Sn(SeO3)2 (P21/c), 119Sn Mössbauer spectrum; r2SCAN; δIS (Sn, rel. to CaSnO3 or SnO2): -0.01 mm/s; nuclear quadrupole splitting of Sn: 0.28 mm/s; Sn-site Vzz: -3.18 ×10²¹ V/m²; Sn-site field-gradient asymmetry parameter: 0.59
C12H12CdN12 (P-1); HSE06; theoretical electronic band gap: 5.71 eV
cubic cadmium telluride (110) grown on cubic aluminum phosphide (110); r²SCAN+rVV10; ideal work of separation: 0.58 J/m2; shortest film–substrate distance: 2.48 angstrom; potential step due to the interface dipole: -0.50 eV
(310) PZT 25/75 surface (I4mm, No. 107), half a plane of O termination above Pb2Ti2O2, from the bulk band edges; r2SCAN; surface electron affinity (EA): 3.70 eV
ordered GaP0.5As0.5 (Cm, No. 8); PBEsol+D3(BJ); volume: 21.2 Å^3/atom
PtSi2P2 (C2/c); r2SCAN; volume: 17.2 Å^3/atom
AgBiZr6 (Fmmm, No. 69); r2SCAN; small-sphere absorption in water over the 400–700 nm range: 14 μm²/μm³; small-sphere absorption in water over the 700–1350 nm range: 5.2 μm²/μm³
K2ZnBr4 (P21), holes; HSE06+SOC; highest power factor normalised by the relaxation time at 300 K: 7.7 ×10¹⁰ W/(m K² s); highest power factor normalised by the relaxation time at 600 K: 17 ×10¹⁰ W/(m K² s); highest power factor normalised by the relaxation time at 900 K: 21 ×10¹⁰ W/(m K² s)
Ho3GaS6 (Cmc21), at 300 K; r2SCAN; phonon thermal conductivity: 3.3 W/(m·K); lattice thermal conductivity κl in the absence of isotopic disorder: 3.3 W/(m·K); lattice thermal conductivity κL for 100 nm grains: 1.9 W/(m·K); lattice thermal diffusivity: 1.9 mm²/s; ρc_v: 1.69 MJ/(m³ K); anharmonic phonon linewidth as a percentage of phonon frequency (weighted by heat capacity): 1.6
Co2Ge2Zn (P-3m1, No. 164); HSE06; elastic modulus C33: 361.1 GPa; elastic modulus C44: 47.33 GPa; Poisson's ratio (Hill): 0.319; aggregate compressional wave velocity VP: 5.494 km/s; polycrystalline transverse sound velocity: 2.831 km/s; elastic Debye temperature θD: 400.1 K
Tl2Fe(SO4)2·6H2O (P21/c, No. 14); r²SCAN+U (remark: without LO-TO splitting); top zone-centre optical mode: 3508 1/cm
tetragonal AlGaAs2(100) [zincblende (110)]/tetragonal cadmium silicon arsenide (110) heterointerface; HSE06 (remark: not checked against measurements); ΔEv (AlGaAs2 relative to CdSiAs2): -0.06 eV; ΔEc (AlGaAs2 relative to CdSiAs2): 0.24 eV
Rb2PbNpO6 (Fm-3m); HSE06; theoretical lowest direct bandgap: 2.45 eV
(10-10) BiCuYb surface (P63mc, No. 186), film thickness 15.9 Å; HSE06; theoretical electronic band gap: 0.00 eV
(10-12) BiNiO6Te surface (P-31c, No. 163), 2 O termination above 2 O and NiTe; r2SCAN; surface energy: 0.83 J/m2
AuMg6Pt5 (Cmmm, No. 65); r2SCAN; shear modulus μ: 59.7 GPa; E: 155 GPa; Poisson's ratio ν: 0.30; volumetric mass density: 11.6 g/cm³; modulus of hydrostatic compression: 130 GPa; universal elastic anisotropy (AU): 0.79